DFT (r2SCAN) gives Mg2AgAu4Al in R-3m, no. 166 a real part of the dielectric function at 633 nm of -23 and an imaginary permittivity ε″ at 633 nm of 24.